First-principles data

Mg4As2Te (P6_3/mmc); DFT (r2SCAN); total spin moment: 0.00 μB/formula unit
Mo2IrB2 (Immm); r²SCAN+rVV10; net magnetic moment: 0.00 μB per formula unit
InPt9Ni2 (P4/mmm); DFT (r2SCAN); net magnetic moment: 0.00 μB per formula unit
Hf4O10C (P-1); DFT (r2SCAN); magnetic moment per formula unit: 0.00 μB
Ge2TeSe (R3m); DFT (PBE); magnetic moment: 0.00 μB per formula unit
Al2InTe3 (C2/m); HSE06+D3; net moment: 0.00 μB/formula unit
Rh2Pt5 (C2/m); DFT (r2SCAN); total magnetization per formula unit: 4.01 μB
Fe4TiSc (F-43m); r²SCAN+rVV10 (remark: doubtful); total magnetic moment: 6.79 μB per formula unit